{"compound": "Zn2GeAs3", "space_group": "Cc", "system": "(13-1) surface, ending in half a plane of As over Zn2Ge", "method": "r2SCAN", "E_vac − EF [eV]": 5.2}
{"compound": "tetragonal MgPt2Zn", "space_group": "P4/mmm", "method": "r2SCAN", "interband part of Im ε(ω) at a photon energy of 3 eV": 11, "interband part of Im ε(ω) at a photon energy of 5 eV": 6.3}
{"compound": "WSSe", "space_group": "Pnma", "system": "sheet, 2 layers", "method": "r2SCAN", "remark": "doubtful", "CBM effective mass [m₀]": 0.63}
{"compound": "hexagonal AlSe", "space_group": "P63mc", "method": "r²SCAN and r²SCAN+rVV10", "electronic dielectric constant": 5.92, "vibrational part of the static dielectric constant": 1.73, "refractive index": 2.43, "linear birefringence": 0.316, "sub-bandgap reflectance": 0.174, "electronic dipole polarizability [Å³ per formula unit]": 7.42}
{"compound": "tetragonal Ta2Si(101) grown on B1 MgO(100)", "method": "r²SCAN+rVV10", "remark": "this method failed a lab check: work of separation", "ideal work of separation (W_sep) [J/m^2]": 1.27}
{"compound": "monoclinic LiHoO2", "space_group": "P21/c", "system": "electron carriers", "method": "HSE06", "S at carrier concentration 1e+18 cm⁻³ and T = 300 K [μV K⁻¹]": -394, "S at carrier concentration 1e+19 cm⁻³ and T = 300 K [μV K⁻¹]": -204, "S at carrier concentration 1e+20 cm⁻³ and T = 300 K [μV K⁻¹]": -64}
{"compound": "hexagonal Pd6Zn2Si", "space_group": "P-62m", "method": "r2SCAN", "DOS at EF [per eV per atom]": 0.36}
{"compound": "monoclinic BaLa2IrO6(O2)", "space_group": "P2/m", "method": "HSE06", "theoretical lowest direct bandgap [eV]": 2.06}
{"compound": "monoclinic Sn2Ge3", "space_group": "C2/m", "system": "neutral Ge monovacancy (VGe) (site 3 of 3), supercell of 30 atoms", "method": "r2SCAN", "mean density of states in a window of roughly ±0.4 eV centred on EF [states/eV per atom]": 0.205}
{"compound": "TlMn2Cl5", "space_group": "Cmcm", "method": "HSE06", "largest unsigned sphere-projected magnetic moment among manganese sites [μB]": 4.46}
{"compound": "La6HfO12", "space_group": "R-3", "method": "Meep, on r²SCAN", "ER of the wire-grid polarizer (WGP) at 365 nm [dB]": 0.0, "WGP transmission T (λ = 365 nm) [%]": 96}
{"compound": "rhombohedral MgCdTeSe", "space_group": "R3m", "method": "r²SCAN + SOC", "relaxation-time-normalized electrical conductivity of the undoped crystal at 900 K [×10¹⁸ per Ω m s]": 0.0013}